LaPdCuSn2 (space group P2_1/m, #11) was studied in r2SCAN meta-GGA, where its electric field gradient V_zz at La equals 6.02 ×10²¹ V/m², its quadrupole asymmetry parameter for lanthanum equals 0.04, its unsigned quadrupole coupling constant (QCC) of La equals 30.0 MHz, its frequency of the uppermost La NQR line equals 6.42 MHz, its electric field gradient V_zz at Pd equals -1.82 ×10²¹ V/m² and its quadrupole asymmetry parameter for palladium equals 0.28. Ba2GaO3Br (space group P4/nmm, #129) (9 GPa) was studied in ωB97X, where its calculated minimum direct band gap equals 8.655 eV. ScCr(BO3)2(10-14) (space group R-3, #148) was studied in r2SCAN meta-GGA, where its specific surface energy equals 1.08 J m⁻². InTeBr (space group P2_1/c, #14) was studied in r²SCAN+rVV10, where its compression modulus equals 18 GPa.